According to DFT (r2SCAN), Hg3MgS2Se2 (Cmm2) has a softest optical mode frequency at q = 0 (negative if unstable) of 12.89 cm-1.

According to PET-MAD-S 1.6 (machine-learned potential), tetragonal GaAlFe6Si4 (I4/mmm, tetragonal) (uniaxial strain ε = +3% along [001]) has a volume of 10.8 Å³ per atom.

At the r2SCAN+rVV10 with HSE06 band edges level, tin at the arsenic position (SnAs) in monoclinic GeSi2As3 (C2/m, monoclinic) (4i site at (0.34, 0, 0.95), under the growth conditions most favorable for the defect) shows a formation energy for E_F in the middle of the band gap of 0.79 eV.

At the DFT (r2SCAN) level, a-Ta50B22N28 (remark: a learned potential made the glass; not converged) shows a Seebeck coefficient S at 300 K of -5.5 μV K⁻¹.

According to DFT (r2SCAN), orthorhombic Sn2O9P2 (Pnma, orthorhombic) has an electron occupation of the 2p subshell per oxygen atom of 5.0 and a centroid of the occupied O 2p PDOS (E_VBM = 0) of -2.88 eV.

According to DFT (r2SCAN), monoclinic InPt2Si2 (C2/m, monoclinic) has an avg. Bader charge (Pt) of -1.21 e, an avg. Bader charge (In) of 0.85 e and an avg. Bader charge (Si) of 0.78 e.

According to r2SCAN with HSE06 band edges, a Ti3Pd5/BP(001) stack (remark: this method failed its lab check) has an n-type Schottky barrier height of 1.21 eV and a p-type Schottky barrier height of 0.74 eV.

At the r2SCAN+rVV10 level, orthorhombic C6H7O2P (Pna21, orthorhombic) shows a slope of E_g versus pressure of -137 meV/GPa, a calculated band-gap deformation potential dE_g/d ln V of 1.62 eV, a calculated volume deformation potential of the minimum direct band gap of 1.86 eV and a bulk modulus B of 11.8 GPa.

According to r2SCAN+rVV10, monoclinic AuNaKP (P21/m, monoclinic) has a formation energy of -0.54 eV/atom.

At the DFT (LDA) level, tetragonal Al2InAs2Sb (I-4m2, tetragonal) shows a conduction-band effective mass of 0.06 mₑ.

At the DFT (r2SCAN) level, rhombohedral Al3InN3As (R3m, rhombohedral) shows a crystal density of 4.541 g/cm^3, an average nearest-neighbour interatomic distance of 1.999 Å, a lattice parameter a of 3.384 Å, a cell length c of 34.58 Å and an avg. NN distance at the N site (4 neighbors) of 2.040 Å.

At the DFT (r2SCAN) level, orthorhombic AlGe (Cmc21, orthorhombic) shows an unscreened free-carrier plasma energy ħω_p of 5.40 eV, a lowest principal unscreened plasma frequency of 1.55 eV, a lowest plasmon energy of 15.18 eV, a solar absorptance of an opaque sample of 47 %, a visible transmittance T_vis at a film thickness of 10 nm of 35 % and a hyperbolic bandwidth of 1.51 eV.

At the hybrid DFT (HSE06) level, monoclinic TiUNa2Se4 (P2/m, monoclinic) shows a calculated lowest direct bandgap of 1.14 eV.

According to r2SCAN+rVV10, rhombohedral La8As3Te4S (R-3m, rhombohedral) has a G of 36.7 GPa, an E of 93.1 GPa, a Poisson ratio of 0.27, a crystal density of 6.29 g/cm^3, a bulk modulus B of 66.5 GPa and an A^U of 1.8.

At the DFT (r2SCAN) level, triclinic Nb5TaLi2O16 (P1, triclinic) shows a static k value of 30.0.

According to DFT (r2SCAN), tetragonal PdRh2Sc3 (P4/mmm, tetragonal) has a spectral position of the reflectivity minimum of 440 nm and a reflectance at the local minimum of the reflection spectrum of 28 %.

According to PBEsol+DMFT at 600 K with a fixed double counting, Rh4SnV3O16 (Pmm2) (double counting: fixed, bands: pbesol, kelvin: 600) has a magnetic-ion PDOS normalized to the total DOS at the poorer DMFT gap edge (0 when the gap is absent or determined by a wide band) of 0.00 %.

According to DFT (PBEsol), cubic Co3TaS4 (P-43m, cubic) (remark: not the ground state; doubtful: the run may have ended in a false, metastable or unconverged electronic or spin state) has a bulk modulus of 35 GPa.

According to r2SCAN+rVV10, triclinic C15H18N2O4 (P-1, triclinic) has a formation energy of -0.18 eV/atom.

According to DFT (r2SCAN), a NbSi2/ZnTe(001) stack has an interfacial energy σ of 1.37 J/m².

According to r2SCAN+rVV10, rhombohedral Sn2TeSe (R-3m, rhombohedral) has an ε_1 at 633 nm of -12 and a dielectric loss factor ε″ at 633 nm wavelength of 59.

According to HSE06 + spin-orbit coupling, trigonal Zn2TeSe (P3m1, trigonal) has an electrical conductivity per relaxation time σ/τ of the undoped material at 600 K of 2e-05 ×10¹⁸ per Ω m s and an electrical conductivity per relaxation time σ/τ of the undoped material at 900 K of 0.0019 ×10¹⁸ per Ω m s.

At the DFT (r2SCAN) level, trigonal AuNiSi2 (P-3m1, trigonal) shows a hyperbolic bandwidth of 0.42 eV and an interband ε_2 averaged over 800–2500 nm of 28.

At the DFT (r2SCAN) level, inverse perovskite InTb3N shows a one-dimensional r.m.s. amplitude of vibration of terbium atoms at 298 K of 0.078 Å, a one-dimensional r.m.s. amplitude of vibration of indium atoms at 298 K of 0.083 Å and a one-dimensional r.m.s. amplitude of vibration of nitrogen atoms at 298 K of 0.073 Å.